DFT results

With HSE06, we obtain for Ba3ScZr2O9 in P-3m1 a computed energy gap for one spin direction of 5.40 eV. Calculations on Ba3ScP3 in Pnma with r2SCAN+rVV10 yield a C11 of 55.2 GPa, a C12 of 29.7 GPa, a C13 of 22.9 GPa, a C22 of 76.0 GPa, a C23 of 25.1 GPa and a C33 of 58.3 GPa. Calculations on Y2FePt4Si3 in P-4m2 with r2SCAN yield a density of states at the Fermi level with spin-orbit coupling of 0.37 per eV per atom and a binding energy per atom relative to free atoms (SOC included) of 5.79 eV per atom. Calculations on the (010) surface plane of Ga2Al2PSb3 in Cm (6.3 Å thick film) with HSE06 yield an average nearest-neighbor distance of 2.506 angstrom, a z_max − z_min of the slab's atomic positions of 4.910 angstrom and a minimum interatomic distance of 2.333 angstrom. Calculations on the (H_i–H_i) defect complex in zincite (zinc monoxide) with HSE06 yield a pairing energy (energy cost of separating the pair) for Fermi level at the valence band maximum of -0.29 eV, a pairing energy (energy cost of separating the pair) for Fermi level in the middle of the gap of -0.29 eV, a pairing energy (energy cost of separating the pair) for Fermi level at the conduction band minimum of 0.05 eV and a pairing energy (energy cost of separating the pair) for neutral defects of 0.05 eV. With r2SCAN+U+rVV10 shifted to the HSE06 gap, we obtain for C6H8FeKN3O10 in P2/c a refractive index n (λ → ∞) of 1.80, an ε_∞ of 3.23, an index of refraction at 589 nm of 1.21, a zero-frequency electronic birefringence Δn(0) of 0.600, a Δn(589 nm) of 1.279 and a direct absorption onset at α = 1 μm⁻¹ of 1.57 eV. With r2SCAN, we obtain for Ba2Zn6GaAl in C2/m a principal EFG component V_zz at the Ba site of -6.68 ×10²¹ V/m², a η of the EFG at Ba of 0.39, a magnitude of the Ba quadrupole coupling constant of 38.1 MHz, a highest ν_NQR(Ba) of 19.6 MHz, a principal EFG component V_zz at the Ga site of 3.79 ×10²¹ V/m² and a η of the EFG at Ga of 0.57. Calculations on TaRh5In4 in P4/mmm with r2SCAN yield a 400–700 nm absorption cross section per volume of a sphere in water in the small-particle limit of 17 μm²/μm³ and a 700–1350 nm absorption cross section per volume of a sphere in water in the small-particle limit of 5.6 μm²/μm³. With r2SCAN, we obtain for Sc2RhIrGa4 in Amm2 a Sc 3d partial density of states at the Fermi level per eV per Sc atom of 0.81, a Rh 4d partial density of states at the Fermi level per eV per Rh atom of 0.47, an Ir 5d partial density of states at the Fermi level per eV per Ir atom of 0.51, a Ga 4s partial density of states at the Fermi level per eV per Ga atom of 0.035 and a Ga 4p partial density of states at the Fermi level per eV per Ga atom of 0.37. Calculations on UNi2Ge2 in I4/mmm with rVV10 yield an electronic density of states near the Fermi level (within about 0.4 eV) of 1.304 states/eV per atom and a largest single-site spin moment (m_max) of 2.089 μB. With r2SCAN+rVV10, we obtain for K3LiPa3Se8 in R-3m an average Bader volume of K of 22.1 Å³, an average Bader volume of Li of 4.3 Å³, an average Bader volume of Pa of 21.6 Å³ and an average Bader volume of Se of 40.2 Å³. With r2SCAN, we obtain for CaY2SnC in P4/mmm a C11 of 178 GPa, a C12 of 34.2 GPa, a C13 of 25.1 GPa, a C33 of 152 GPa, a C44 of 56.8 GPa and a C66 of 68.9 GPa. With r2SCAN, we obtain for La2SnTe in R-3m a formation energy per atom of -1.4 eV per atom. Calculations on CaAgTeF in P4/nmm with r2SCAN yield a K/μ of 2.22, a longitudinal acoustic velocity of 3.98 km s⁻¹, a shear wave velocity of 2.11 km s⁻¹, a mean acoustic wave velocity of 2.36 km s⁻¹, a Debye temperature (Θ_D) of 256 K and an amorphous limit of the lattice thermal conductivity of 0.60 W/(m·K). Calculations on Li2InScSe3S in P1 with PET-MAD-S 1.6 (machine-learned potential) yield a formation energy per atom of -1.4 eV per atom. With MACE-MPA-0 (machine-learned potential), we obtain for Nb6MoPd in Cmmm (remark: without LO-TO splitting) a highest-frequency Γ mode without LO–TO splitting of 220 cm⁻¹. With r2SCAN, we obtain for Ag7Au3Ga in P3m1 a bulk modulus B_0 of 102 GPa. With rVV10, we obtain for a freestanding sheet of CaPS3 in R-3 (4 ML) a cleaving energy of 0.3 J/m². Calculations on NaFe(AsO4)F in C2/c with r2SCAN+U yield a K/μ of 1.83, a longitudinal acoustic velocity of 5.99 km s⁻¹, a shear wave velocity of 3.37 km s⁻¹, a mean acoustic wave velocity of 3.75 km s⁻¹, a Debye temperature (Θ_D) of 485 K and an amorphous limit of the lattice thermal conductivity of 1.3 W/(m·K). Calculations on the W–AlP(001) interface with r2SCAN yield an energy per unit interface area of 2.04 J/m². Calculations on MnFeSe2 in P-4m2 (on the lattice of MnFeS2) with rVV10 (remark: doubtful) yield a computed band-gap energy of 0.0 eV. With PBEsol, we obtain for LiReO4 (lithium rhenate(VII)) in I-4 a crystallographic density D_x of 2.810 g/cm³, an average nearest-neighbor distance of 1.774 angstrom, a unit-cell edge length a of 5.982 angstrom, a c-axis lattice parameter of 8.492 angstrom and an average Li-site bond length (4 nearest neighbors) of 1.931 angstrom. As measured, LiReO4 (P-1) has a density of 4.81 g/cm³. Calculations on the (110) surface plane of Ti4Cu2O in Fd-3m (outermost layer Cu, subsurface 2 Ti and, on the other side, outermost layer Ti3Cu2O, subsurface Cu) with r2SCAN yield a mean surface excess energy per unit area of 2.18 J/m² and an average of the principal surface stresses (mean of both faces, tension positive) of 1.7 N/m. With r2SCAN, we obtain for LaAg5Al2 in Immm a formation energy per atom of -0.2 eV per atom. Calculations on the (112) surface of TiMo7 in P4/mmm with r2SCAN yield a work function of 4.5 eV. Calculations on Ra5Pb2Te4 in I4/mmm with optB86b-vdW yield a net spin moment of 0.0 μ_B/atom. Calculations on Ti4Ni4In2SbP in I-4 with HSE06 yield a computed band-gap energy of 0.6 eV. With r2SCAN, we obtain for MgTa2B6 in R-3m a volume of 9 A^3/atom. Calculations on I substituting for S in TiPt2SSe5 in P3m1 (1 in 4) with HSE06+D3(BJ) yield an electronic density of states near the Fermi level (within about 0.4 eV) of 0.297 states/eV per atom. Calculations on the point defect Te_Sc in Sc6TeO12 in R-3 with r2SCAN with HSE06 band edges (remark: further charges may be stable) yield a luminescence band width at 300 K for capture of an electron by the defect with charge +3 of 0.77 eV. Calculations on BiCl3 (bismuth(III) chloride) in P-31m with r2SCAN+rVV10 yield an energy above the convex hull of 33 meV per atom, a cohesive energy per atom of 2.82 eV per atom, a crystallographic density D_x of 4.23 g/cm³ and a DFT+SOC formation energy of -1.087 eV per atom. Experiment gives BiCl3 (Pna21) a cohesive energy of 951.2 kJ/mol (298.15 K, enthalpy of atomisation at 298 K) and a density of 4.75 g/cm³ (given as specific gravity). Experiment gives BiCl3 (phase not stated) a formation enthalpy of -379 kJ/mol (298 K). With HSE06, we obtain for Mg2CdZnS4 in I-42m a formation energy per atom of -1.2 eV per atom.